Compound  Space group  Functional  Assured density-of-states mass of the holes in HSE06 [mₑ]
γ-CuI  F-43m  HSE06  0.99